| compound | space group | functional | bulk modulus [GPa] |
|---|---|---|---|
| orthorhombic PdSe2 | Pbca | r²SCAN+rVV10 | 46 |
| Ca2NiIr2 intermetallic | #71 | r2SCAN | 110 |
| Ca7Mn16SiAs16 | #8 | r2SCAN | 56 |
| Mg3Ni4Al intermetallic | #123 | r2SCAN | 110 |